When orthorhombic LuRhIn [Pnma, No. 62] is calculated with DFT-r2SCAN, the conventional cell volume (12 atoms) is 243.1 Å³.
When Nb3MoRu [Cmcm] is calculated with DFT-r2SCAN, the conventional cell volume is 331.6 Å³ and the number of atoms in the cell is 20.
When W2CoPt [Pmm2] is calculated with DFT-HSE06, the conventional cell volume is 56.01 Å³ and the number of formula units Z is 1.
When rhombohedral LiAgTa₂O₆ [R3, No. 146] is calculated with rSCAN, the conventional cell volume (hexagonal axes) is 346.0 Å³ and the number of atoms in the cell is 30.